a learned potential, quasi-harmonic to first order, on a structure that the potential relaxed and DFT didn't gives Zr3Nb2AlSn3 (P6_3/mcm) a mean linear thermal expansion at 300 K by a learned potential of 8.1 10⁻⁶/K, a mean linear thermal expansion from 300 to 1000 K by a learned potential of 8.5 10⁻⁶/K, a mean Grüneisen parameter at 300 K by a learned potential of 1.66, a thermal pressure coefficient at 300 K by a learned potential of 3.23 MPa/K, a thermal expansion along a at 300 K by a learned potential of 7.8 10⁻⁶/K and a thermal expansion along b at 300 K by a learned potential of 7.8 10⁻⁶/K. r²SCAN gives Tm2CdGe2 (P4/mbm) a density of 9.28 g/cm³, an energy above competing phases of -21 meV/atom and a states at Fermi level of 0.26 per eV per atom. r²SCAN predicts that LuAlCO (P3m1) has a density of 7.51 g/cm³, an energy above competing phases of 17 meV/atom and a cohesive energy of 6.46 eV/atom. r²SCAN gives CaNi3Si2 (P6/mmm) a volume of 13.8 Å³/atom.